{"formula": "CeSn₃", "sg": "Pm3̄m", "xc": "r²SCAN", "convex hull distance ΔE_hull [meV per atom]": 0.0, "cohesive energy [eV per atom]": 3.97, "N(EF) [per eV per atom]": 0.76, "γ_bare [mJ/(mol K²)]": 7.20, "D_calc [g/cc]": 7.75, "DFT+SOC formation energy [eV per atom]": -0.545, "experiment": "Sommerfeld coefficient = 40 mJ/(mol K²), formation enthalpy = -49.08 kcal/mol (AuCu3 type, 298 K, DTA)"}
{"formula": "Y₂CuGe₃", "sg": "Pmm2", "xc": "r²SCAN", "convex hull distance ΔE_hull [meV per atom]": 48, "cohesive energy [eV per atom]": 4.66, "N(EF) [per eV per atom]": 0.38, "γ_bare [mJ/(mol K²)]": 5.34, "D_calc [g/cc]": 6.36}
{"formula": "Zr2V3Ni", "sg": "R-3m", "xc": "r²SCAN", "convex hull distance ΔE_hull [meV per atom]": 35, "cohesive energy [eV per atom]": 5.13, "N(EF) [per eV per atom]": 0.98, "γ_bare [mJ/(mol K²)]": 13.86, "D_calc [g/cc]": 6.85}
{"formula": "Co₄Zn", "sg": "I4/m", "xc": "r²SCAN", "convex hull distance ΔE_hull [meV per atom]": 63, "cohesive energy [eV per atom]": 4.04, "N(EF) [per eV per atom]": 0.62, "γ_bare [mJ/(mol K²)]": 7.25, "D_calc [g/cc]": 8.89}
{"formula": "MnFeAl₂", "sg": "P4/mmm", "xc": "r²SCAN", "convex hull distance ΔE_hull [meV per atom]": 0.0, "cohesive energy [eV per atom]": 4.07, "N(EF) [per eV per atom]": 0.46, "γ_bare [mJ/(mol K²)]": 4.32, "D_calc [g/cc]": 5.12}
{"formula": "MgRuRhGe", "sg": "F4̄3m", "xc": "r²SCAN", "convex hull distance ΔE_hull [meV per atom]": 16, "cohesive energy [eV per atom]": 4.78, "N(EF) [per eV per atom]": 0.27, "γ_bare [mJ/(mol K²)]": 2.56, "D_calc [g/cc]": 9.07}
{"formula": "Pd₈In₂Te", "sg": "P4/mmm", "xc": "r²SCAN", "convex hull distance ΔE_hull [meV per atom]": 0.0, "cohesive energy [eV per atom]": 4.09, "N(EF) [per eV per atom]": 0.27, "γ_bare [mJ/(mol K²)]": 7.0, "D_calc [g/cc]": 10.79, "DFT+SOC formation energy [eV per atom]": -0.464}
{"formula": "Zr6Zn23B", "sg": "Fm-3m", "xc": "r²SCAN", "convex hull distance ΔE_hull [meV per atom]": 0.0, "cohesive energy [eV per atom]": 2.82, "N(EF) [per eV per atom]": 0.33, "γ_bare [mJ/(mol K²)]": 23.1, "D_calc [g/cc]": 7.57}
{"formula": "Sc2RuSnC", "sg": "P4/mmm", "xc": "r²SCAN", "convex hull distance ΔE_hull [meV per atom]": 99, "cohesive energy [eV per atom]": 5.63, "N(EF) [per eV per atom]": 0.51, "γ_bare [mJ/(mol K²)]": 5.95, "D_calc [g/cc]": 6.43, "DFT+SOC formation energy [eV per atom]": -0.585}
{"formula": "VCoNi₂", "sg": "I4̄m2", "xc": "r²SCAN", "convex hull distance ΔE_hull [meV per atom]": 38, "cohesive energy [eV per atom]": 4.81, "N(EF) [per eV per atom]": 0.69, "γ_bare [mJ/(mol K²)]": 6.48, "D_calc [g/cc]": 8.58}
{"formula": "CaIrZn₃", "sg": "P4/nmm", "xc": "r²SCAN", "convex hull distance ΔE_hull [meV per atom]": 39, "cohesive energy [eV per atom]": 3.09, "N(EF) [per eV per atom]": 0.42, "γ_bare [mJ/(mol K²)]": 4.90, "D_calc [g/cc]": 7.40, "DFT+SOC formation energy [eV per atom]": -0.360}
{"formula": "HfTaN", "sg": "C2/m", "xc": "r²SCAN", "convex hull distance ΔE_hull [meV per atom]": 76, "cohesive energy [eV per atom]": 7.58, "N(EF) [per eV per atom]": 0.19, "γ_bare [mJ/(mol K²)]": 1.32, "D_calc [g/cc]": 14.5, "DFT+SOC formation energy [eV per atom]": -1.211}